Computed values

Task: estimate the r2SCAN+U result for triclinic Ba3Mo2O2(PO4)4 [P-1, No. 2].
Answer: elastic constant (C44) 30.8 GPa, elastic constant (C55) 40.8 GPa, elastic constant (C66) 29.7 GPa, elastic constant (C14) 3.3 GPa, elastic constant (C15) 10.2 GPa and elastic constant (C16) 4.2 GPa

Q: What does r2SCAN give for orthorhombic TmCuS2 [Pnma, No. 62]?
A: The elastic constant (C44) is 28.6 GPa, the elastic constant (C55) is 47.0 GPa and the elastic constant (C66) is 29.8 GPa.

Q: What does r2SCAN give for monoclinic Sc3AsTe2 [C2/m, No. 12]?
A: The elastic constant (C46) is 16.3 GPa.

Q: What does r2SCAN+rVV10 give for rhombohedral ScSiSe3 [R-3, No. 148]?
A: The elastic constant (C11) is 108 GPa, the elastic constant (C12) is 25.8 GPa, the elastic constant (C13) is 10.4 GPa, the elastic constant (C33) is 33.2 GPa, the elastic constant (C44) is 9.4 GPa and the elastic constant (C14) is -0.1 GPa.

Task: estimate the r2SCAN result for monoclinic TlZn(SO4)Cl [P21/c, No. 14].
Answer: elastic constant (C46) -3.7 GPa

Q: What does r2SCAN+U give for monoclinic La4Ti5Si4O22 [C2/m, No. 12]?
A: The elastic constant (C46) is -3.0 GPa.

Task: estimate the r2SCAN result for Mg4MnS5 [C2/m].
Answer: elastic constant (C11) 157 GPa, elastic constant (C12) 41.9 GPa, elastic constant (C13) 43.7 GPa, elastic constant (C22) 155 GPa, elastic constant (C23) 45.1 GPa and elastic constant (C33) 153 GPa

Q: What does r2SCAN give for orthorhombic Ca3Ni3Zn [Cmcm, No. 63]?
A: The elastic constant (C44) is 28.7 GPa, the elastic constant (C55) is 32.0 GPa and the elastic constant (C66) is 30.6 GPa.

Task: estimate the r2SCAN result for shortite Na2Ca2(CO3)3.
Answer: elastic constant (C11) 158 GPa, elastic constant (C12) 36.4 GPa, elastic constant (C13) 40.5 GPa, elastic constant (C22) 144 GPa, elastic constant (C23) 42.1 GPa and elastic constant (C33) 89.5 GPa

Task: estimate the r2SCAN result for Sc3SiSe2 [Immm].
Answer: elastic constant (C11) 150 GPa, elastic constant (C12) 29.9 GPa, elastic constant (C13) 63.2 GPa, elastic constant (C22) 208 GPa, elastic constant (C23) 31.8 GPa and elastic constant (C33) 147 GPa

Q: What does r2SCAN give for YBiRu2O7 [Imma]?
A: The elastic constant (C11) is 295 GPa, the elastic constant (C12) is 130 GPa, the elastic constant (C13) is 138 GPa, the elastic constant (C22) is 312 GPa, the elastic constant (C23) is 121 GPa and the elastic constant (C33) is 307 GPa.

Task: estimate the r2SCAN result for triclinic Bi2S6O21 [P-1, No. 2].
Answer: elastic constant (C24) -5.0 GPa, elastic constant (C25) -5.3 GPa, elastic constant (C26) 3.8 GPa, elastic constant (C34) -3.2 GPa, elastic constant (C35) -5.6 GPa and elastic constant (C36) -5.0 GPa

Q: What does r2SCAN+rVV10 give for monoclinic ordered Ba0.5Sr0.5As3 [Cm, No. 8]?
A: The elastic constant (C46) is 2.1 GPa.

Q: What does r2SCAN+rVV10 give for triclinic CsK2O [P-1, No. 2]?
A: The elastic constant (C11) is 18.0 GPa, the elastic constant (C12) is 6.0 GPa, the elastic constant (C13) is 1.7 GPa, the elastic constant (C22) is 14.5 GPa, the elastic constant (C23) is 0.6 GPa and the elastic constant (C33) is 8.8 GPa.

Task: estimate the r2SCAN+U result for orthorhombic Mn2ZrTaO8 [Cmmm, No. 65].
Answer: elastic constant (C11) 486 GPa, elastic constant (C12) 25.4 GPa, elastic constant (C13) 111 GPa, elastic constant (C22) 325 GPa, elastic constant (C23) 151 GPa and elastic constant (C33) 469 GPa

Q: What does r2SCAN+U give for orthorhombic CuMg14MnO16 [Pmmm, No. 47]?
A: The elastic constant (C44) is 141 GPa, the elastic constant (C55) is 141 GPa and the elastic constant (C66) is 146 GPa.

Q: What does r2SCAN give for hexagonal Hf4ZnAlC2 [P-6m2, No. 187]?
A: The elastic constant (C11) is 296 GPa, the elastic constant (C12) is 81.3 GPa, the elastic constant (C13) is 65.0 GPa and the elastic constant (C33) is 244 GPa.

Q: What does r2SCAN give for α-Ca2P2O7 (remark: elastically unstable)?
A: The elastic constant (C11) is 120 GPa, the elastic constant (C12) is 44.8 GPa, the elastic constant (C13) is 32.1 GPa, the elastic constant (C22) is 129 GPa, the elastic constant (C23) is 59.1 GPa and the elastic constant (C33) is 125 GPa.

Task: estimate the r2SCAN+U result for LaCoTeO6 [P312].
Answer: elastic constant (C11) 273 GPa, elastic constant (C12) 127 GPa, elastic constant (C13) 103 GPa, elastic constant (C33) 208 GPa, elastic constant (C44) 62.6 GPa and elastic constant (C15) -26.8 GPa

Task: estimate the r2SCAN result for monoclinic VW2MoCr [P21/m, No. 11].
Answer: elastic constant (C46) -18.7 GPa

Q: What does r2SCAN give for monoclinic La3Pd4Ga2 [C2/m, No. 12]?
A: The elastic constant (C44) is 33.0 GPa, the elastic constant (C55) is 16.6 GPa, the elastic constant (C66) is 15.2 GPa, the elastic constant (C15) is -2.8 GPa, the elastic constant (C25) is -5.6 GPa and the elastic constant (C35) is 7.4 GPa.

Task: estimate the r2SCAN result for orthorhombic CuZn3 [Pmm2, No. 25].
Answer: elastic constant (C44) 63.8 GPa, elastic constant (C55) 49.7 GPa and elastic constant (C66) 65.9 GPa

Task: estimate the r2SCAN+rVV10 result for triclinic C14H12BrClOS [P1, No. 1].
Answer: elastic constant (C45) 0.3 GPa, elastic constant (C46) -1.1 GPa and elastic constant (C56) -0.2 GPa

Task: estimate the r2SCAN+rVV10 result for triclinic Na(H2SO4)3(HSO4) [P1, No. 1].
Answer: elastic constant (C44) 17.6 GPa, elastic constant (C55) 12.1 GPa, elastic constant (C66) 17.9 GPa, elastic constant (C14) -7.9 GPa, elastic constant (C15) -0.8 GPa and elastic constant (C16) -3.3 GPa